[HSE03] KAgHgS₂ (space group P1, No. 1) (remark: doubtful: it includes the strain energy of another functional's geometry): ΔE relative to the C2/m configuration = 5.324 meV/atom